Simulation summary

crystal & symmetry & method & result \\
\hline
Mg5Bi7SiB15O40 & No. 1 & HSE06 & unit cell volume 652.1 Å³; number of atoms in the cell 68 \\
C26H10N4Se4 & No. 2 & rVV10 & unit cell volume (Z = 1) 538.8 Å³ \\
Pd3RhCsTe2 & No. 38 & r²SCAN & unit cell volume 347.8 Å³; number of formula units Z 2 \\
KSbSe2 & No. 13 & PET-OMat-S+D3(BJ) (machine-learned potential) & unit cell volume (16 atoms) 503.0 Å³ \\